First-principles data

compound; space group; system; theory; remark; result
VBO4; I-4; holes in the valence band; HSE06+SOC; -; "Seebeck coefficient at 300 K and a carrier concentration of 1e+18 cm⁻³ 764 μV/K; Seebeck coefficient at 300 K and a carrier concentration of 1e+19 cm⁻³ 566 μV/K; Seebeck coefficient at 300 K and a carrier concentration of 1e+20 cm⁻³ 369 μV/K; Seebeck coefficient at 300 K and a carrier concentration of 1e+21 cm⁻³ 189 μV/K"
alpha-Al2O3; R-3c; F replacing O, at the allowed chemical potentials that minimize its formation energy; r²SCAN with HSE06 band edges; further charges may be stable; E_form (EF at midgap) 0.15 eV
Cs2NiP2; Cmcm; -; r²SCAN+rVV10; -; "Bader partial charge averaged over Cs sites 0.72 e; Bader partial charge averaged over Ni sites 0.07 e; Bader partial charge averaged over P sites -0.75 e"
Ga2MgGeN4; Pmm2; -; LDA; doubtful; "average electronic part of the relative permittivity 5.630; n_avg (long-wavelength limit, mean over directions) 2.373"
Ag2MgSiSe4; I-42m; -; r2SCAN; -; mean atomic volume 25.2 Å3/atom
beta-Ga2O3; C2/m; complex of Ti replacing Ga and an interstitial H atom; r2SCAN; -; "binding energy Eb (Ti(Ga)^+ + H(i)^+ ⇌ (Ti(Ga)-H(i))^2+, isolated defects minus complex) -0.37 eV; binding energy Eb (Ti(Ga)^0 + H(i)^+ ⇌ (Ti(Ga)-H(i))^+, isolated defects minus complex) 0.02 eV"
Pu2AcLiN4; Cmcm; -; r2SCAN; -; "Pu-site μ_spin magnitude (incl. SOC) 3.44 Bohr magnetons; N-site μ_spin magnitude (incl. SOC) 0.14 Bohr magnetons; total ms (with SOC) 7.70 μB per formula unit"
tetragonal germanium dioxide (100)/SrZn2As2(0001) junction; -; -; r²SCAN+rVV10 with HSE06 band edges; -; "valence band offset of GeO2 with respect to SrZn2As2 -3.89 eV; conduction band offset of GeO2 with respect to SrZn2As2 -1.23 eV"